Simulation summary

Crystal	Symmetry	Case	Theory	Remark	γ_surf [J m⁻²]
trigonal N2OZr6	P-31m	(10-10) surface plane	r2SCAN meta-GGA	-	1.85
hexagonal B2Co3Zn	P6/mmm	(21-31) surface plane, NM calculation	r2SCAN meta-GGA	-	2.20
triclinic NbO3Rb	-	(010) surface plane, terminated by a half layer of Rb over O	r2SCAN meta-GGA	-	0.30
tetragonal AsLiO6Te	P4_2nm	(210) surface plane	r2SCAN meta-GGA	may be polar	1.22
rhombohedral B6Ba2S12Sr	R-3	(0001) surface plane, another cut of the same face	r2SCAN meta-GGA	perhaps lowered by a distortion	0.30
rhombohedral BiInTe2	R-3m	(0001) surface plane	r2SCAN+rVV10	-	0.35
orthorhombic HoRh4Si2	Pnma	(101) surface plane	r2SCAN meta-GGA	-	2.00
orthorhombic MoN2Y	Pnma	(104) surface plane	r2SCAN meta-GGA	-	1.97